Q: What does PET-OMAD-S (machine-learned potential) give for CsCl-type RuSi [Pm-3m]?
A: The conventional cell volume (Z = 1) is 24.61 Å³.

Q: What does DFT-r2SCAN give for Mg2CdZn3 [R-3m]?
A: The conventional cell volume (hexagonal axes, 18 atoms) is 317.0 Å³ and the volume per atom is 17.61 Å³.

Q: What does optB86b-vdW give for Na5Sn2 [R-3m]?
A: The conventional cell volume (hexagonal axes) is 563.1 Å³ and the number of formula units Z is 3.

Q: What does vdW-DF-cx give for 2H-SnS2 [P-3m1]?
A: The conventional cell volume is 68.22 Å³ and the number of formula units Z is 1.

Q: What does DFT-PBEsol give for Ga5AlPSb5 [P3m1]?
A: The conventional cell volume (Z = 1) is 326.2 Å³.

Q: What does rev-vdW-DF2 give for Te [Fmmm]?
A: The conventional cell volume (8 atoms) is 248.1 Å³.

Q: What does DFT-r2SCAN give for Al2Ga2PAs2Sb [P2]?
A: The conventional cell volume is 189.4 Å³, the number of formula units Z is 1 and the volume per atom is 23.68 Å³.

Task: estimate the DFT-r2SCAN result for Ni5Ge2Si3 [P4/mmm].
Answer: conventional cell volume (10 atoms) 117.6 Å³

Q: What does GFN1-xTB (tight binding) give for SnGe2Si2 [Imm2]?
A: The conventional cell volume (20 atoms) is 494.5 Å³.

Task: estimate the DFT-r2SCAN result for LiCo2Ge [Fm-3m].
Answer: conventional cell volume 170.0 Å³ and number of atoms in the cell 16

Q: What does DFT-r2SCAN give for FeCo5Al4 [P4/mmm]?
A: The conventional cell volume is 113.9 Å³, the number of atoms in the cell is 10 and the volume per atom is 11.39 Å³.

Q: What does BEEF-vdW give for Cd3PCl3 [Pm]?
A: The conventional cell volume (7 atoms) is 219.1 Å³.

Q: What does r2SCAN+rVV10 give for Y2GeCl2 [R-3m]?
A: The conventional cell volume (hexagonal axes) is 394.5 Å³ and the number of atoms in the cell is 15.

Q: What does DFT (LDA) give for B2 ScCu [Pm-3m]?
A: The conventional cell volume (2 atoms) is 31.73 Å³.

Q: What does DFT-r2SCAN give for Sc6Tl2O [Fm-3m]?
A: The conventional cell volume (Z = 4) is 722.5 Å³.

Q: What does DFT-PBEsol give for Cs2LiOCl [P4/mmm]?
A: The conventional cell volume (Z = 1) is 133.2 Å³.